Calculated properties

We ran AMSET without the carriers' screening of phonons (r²SCAN's bands fitted to HSE06's, without spin-orbit coupling) on InTe (P6_3/mmc) (temperature: 600, bands: hse06, carriers: holes, doping: 19) and found that its ratio of POP to total scattering rate for holes in the pristine crystal at T = 600 K is 87 %, its inverse hole lifetime due to polar phonons in the impurity-free crystal at 600 K is 73.7 per ps and its p-type Seebeck coefficient S (10¹⁹ cm⁻³, 600 K, AMSET) is 289 μV/K. We ran DFT-HSE06 on Si25.9La5.4Sr5.4Sc1.9O47.9N13.5 glass (remark: a learned potential made the glass) and found that its computed band gap (tail states included) is 4.494 eV. When aluminum on the niobium site in cubic double perovskite Sr2AlNbO6 is calculated with r²SCAN with HSE06 band edges, the emission linewidth at room temperature for electron capture by the -1 charge state is 0.64 eV. When MgHgS2 (I-42d) is calculated with PET-OMat-S (machine-learned potential), the heat of formation is -0.77 eV/atom. When oxygen-site fluorine in Ga2O3 glass is calculated with DFT-HSE06 (remark: this method missed its lab check; a learned potential made the glass; only 3 of 6 sites gave a value), the standard deviation of the vertical -1 → 0 trap level above the valence band edge, taken over sites is 0.64 eV. When Ca2CrNbO6 (P2_1/c) (300 K) is calculated with r²SCAN+U, the intragrain lattice thermal conductivity along a for a grain size of 100 nm is 4.9 W/m-K, the intragranular κ_lat along the b axis (grain size 100 nm) is 4.6 W/m-K and the c-axis lattice thermal conductivity of a single 100 nm grain is 5.0 W/m-K. We ran r²SCAN with HSE06 band edges on strontium-site lanthanum in Sr6Sc2Al4O15 (C2) (2b position, fractional coordinates 0, 0.94, 0.5) (remark: further charges may be stable) and found that its no. of unpaired electrons for defect charge +1 is 0.00 and its no. of unpaired electrons for defect charge 0 is 1. When Sc5Se5S2 (C2/m) is calculated with DFT-r2SCAN, the ⟨V_Bader⟩(Sc) is 10.9 Å3, the ⟨V_Bader⟩(Se) is 29.4 Å3 and the ⟨V_Bader⟩(S) is 27.3 Å3. When La3Ni (P2_1/m) is calculated with DFT-r2SCAN, the DOS(EF) is 1.11 per eV per atom. We ran r²SCAN+rVV10 on C12H12F4I2N2 (P-1) and found that its heat of formation is -0.25 eV/atom. When BaCdScF7 (Cmcm) is calculated with DFT-HSE06, the computed bandgap energy is 7.16 eV. When LiCu2AsS4 (I-42m) (300 K) is calculated with DFT-r2SCAN, the Λ_median of heat-carrying phonons is 100 nm, the median vg (heat carriers) is 2.5 km s⁻¹ and the thermal-conductivity-weighted median phonon lifetime is 30 ps. When TmNpO4 (R-3m) is calculated with DFT-HSE06 (remark: 4f levels left out), the computed minimum direct band gap is 2.87 eV. We ran r²SCAN+U on Cu2NiGeO4 (P2/m) and found that its ⟨V_Bader⟩(Cu) is 14.2 Å3, its ⟨V_Bader⟩(Ni) is 8.6 Å3, its ⟨V_Bader⟩(Ge) is 6.2 Å3 and its ⟨V_Bader⟩(O) is 10.8 Å3. When a missing phosphorus atom in Sr2ZnP2 (Ibam) is calculated with DFT-HSE06 (remark: further charges may be stable), the (+/2+) charge transition level above the VBM is 0.26 eV and the (+/2+) charge transition level below the CBM is 1.14 eV. When Dy2Fe12As7 (P-6) is calculated with DFT-r2SCAN (remark: 4f levels left out), the computed bandgap energy is 0.00 eV. We ran DFT-r2SCAN on AgV4S8 (Cm) and found that its crystal density is 3.78 g/cc, its energy above the convex hull of competing phases is 26 meV per atom, its cohesive energy per atom is 4.44 eV/atom and its density of states at the Fermi level is 0.17 per eV per atom. We ran DFT-r2SCAN on a (010)-oriented surface of SrSe2O5 (P-1) (O-terminated, with O and O beneath) and found that its E_surf is 0.28 J m⁻². When C15H15ClO6 (P2_1) is calculated with r²SCAN+rVV10, the b-axis hole effective mass is 6.0 m₀. When Y7Cu3 (P6_3mc) is calculated with DFT-r2SCAN, the magnetisation μ0M is 0.10 T and the electron spin polarisation at εF is -12 %. We ran DFT-r2SCAN on CaIrGa4 (Pmma) and found that its color coordinate L* is 80, its redness (a*) is 0.00, its color parameter b* is -3 and its chroma in the CIE L*a*b* colour space is 3. We ran DFT-r2SCAN on V4Au2CN (P-3m1) and found that its electric field gradient (EFG) Vzz at nitrogen nuclei is -0.25 ×10²¹ V/m², its electric field gradient asymmetry η at the nitrogen nucleus is 0.00, its absolute value of the nuclear quadrupole coupling constant of nitrogen is 0.125 MHz and its highest nuclear quadrupole resonance frequency of nitrogen is 0.094 MHz. We ran r²SCAN with spin–orbit coupling on electrons in 1T-HfS2 (P-3m1) (remark: The undoped crystal's own electrons and holes change the coefficient by 10 μV/K or more up to 10¹⁸ per cm³ at 900 K, and the second set's often at heavier doping and lower temperature too. Those values hang on the gap, and on giving electrons and holes the same relaxation time. r2SCAN usually makes a gap too narrow. HSE06 gives these bands a gap of 1.84 eV) and found that its absolute Seebeck coefficient S(T = 600 K) at doping level N = 1e+18 cm⁻³ is -707 μV/K, its absolute Seebeck coefficient S(T = 600 K) at doping level N = 1e+19 cm⁻³ is -509 μV/K, its absolute Seebeck coefficient S(T = 600 K) at doping level N = 1e+20 cm⁻³ is -315 μV/K and its absolute Seebeck coefficient S(T = 600 K) at doping level N = 1e+21 cm⁻³ is -140 μV/K. When RbPaSe2Cl (P21/m) is calculated with r²SCAN+rVV10, the electron density-of-states effective mass is 9.2 m₀, the electron effective density of states (Nc) at room temperature is 7e+20 cm^-3, the energy separation to the next conduction band of the same spin is 0.05 eV, the density of states effective mass of holes is 22 m₀, the Nv at room temperature is 2.6e+21 cm^-3 and the separation of the two highest valence bands in the VBM spin channel is 0.07 eV.